Within DFT (PBEsol), AsCd2ClI2Mg (No. 6) is found to have a volume of the conventional unit cell of 236.3 Å³, a number of formula units Z of 1 and a volume per atom of 33.76 Å³.
Within r2SCAN meta-GGA, Al2Zn3 (No. 70) is found to have a volume of the conventional unit cell of 619.2 Å³, a number of formula units Z of 8 and a volume per atom of 15.48 Å³.
Within GFN1-xTB (tight binding), SSn6 (No. 163) is found to have a volume of the conventional unit cell (14 atoms) of 279.7 Å³ and a volume per atom of 19.98 Å³.
Fe2MnPt (No. 187) was studied in optB88-vdW, where its volume of the conventional unit cell equals 54.18 Å³ and its number of atoms in the cell equals 4.
Within r2SCAN meta-GGA, In2Pb2S5 (No. 63) is found to have a volume of the conventional unit cell (36 atoms) of 865.1 Å³ and a volume per atom of 24.03 Å³.
Within DFT (PBE), GePdPtSi (No. 6) is found to have a volume of the conventional unit cell of 128.9 Å³ and a number of formula units Z of 2.
AuPd2Ra2 (No. 65) was studied in r2SCAN meta-GGA, where its volume of the conventional unit cell (10 atoms) equals 292.5 Å³.
Within DFT-LDA, Pb2Se2SnTe (No. 156) is found to have a volume of the conventional unit cell of 169.0 Å³ and a number of formula units Z of 1.
CdTiO3 (Pnma) was studied in r2SCAN meta-GGA, where its volume of the conventional unit cell (Z = 4) equals 219.6 Å³.
Within HSE06 hybrid DFT, FLi (No. 36) is found to have a volume of the conventional unit cell (24 atoms) of 267.6 Å³ and a volume per atom of 11.15 Å³.
Within r2SCAN meta-GGA, La3InS6 (Pnn2) is found to have a volume of the conventional unit cell (40 atoms) of 974.8 Å³ and a volume per atom of 24.37 Å³.
B6BrK3O10 (No. 160) was studied in DFT (PBE), where its volume of the conventional unit cell (hexagonal axes) equals 816.6 Å³, its number of atoms in the cell equals 60 and its volume per atom equals 13.61 Å³.
CCr2Ga (No. 194) was studied in r2SCAN, at 300 K with vibrations, where its volume of the conventional unit cell (Z = 2) equals 96.08 Å³.
Within DFT (PBE), AlN2Sc (No. 12) is found to have a volume of the conventional unit cell (16 atoms) of 161.7 Å³ and a volume per atom of 10.11 Å³.
LiO2Ti (No. 70) was studied in r2SCAN+U, where its volume of the conventional unit cell equals 291.8 Å³ and its number of atoms in the cell equals 32.
Cd2HgSTe2 (No. 44) was studied in DFT-LDA, where its volume of the conventional unit cell equals 364.6 Å³ and its number of formula units Z equals 2.
CuGa3O5 (No. 187) was studied in r2SCAN+U+rVV10, where its volume of the conventional unit cell (9 atoms) equals 95.58 Å³.
SrRuAs (P4/nmm) was studied in BEEF-vdW, where its volume of the conventional unit cell equals 156.0 Å³, its number of formula units Z equals 2 and its volume per atom equals 26.00 Å³.
o-N4Zr3 was studied in DFT (PBEsol), where its volume of the conventional unit cell (Z = 4) equals 339.8 Å³.
Within DFT (PBEsol), CaPd2Sb (No. 166) is found to have a volume of the conventional unit cell (hexagonal axes) of 251.1 Å³ and a number of formula units Z of 3.
Within r2SCAN meta-GGA, HfIn2Ti (No. 123) is found to have a volume of the conventional unit cell of 81.40 Å³ and a number of formula units Z of 1.
Within r2SCAN meta-GGA, Ta3W2V (P4/mmm) is found to have a volume of the conventional unit cell (Z = 1) of 98.89 Å³.
AsHgLuTe (No. 156) was studied in r2SCAN+rVV10, where its volume of the conventional unit cell (Z = 1) equals 111.1 Å³ and its volume per atom equals 27.78 Å³.
Within DFT (PBEsol), C2Sr (No. 3) is found to have a volume of the conventional unit cell of 199.1 Å³ and a number of atoms in the cell of 12.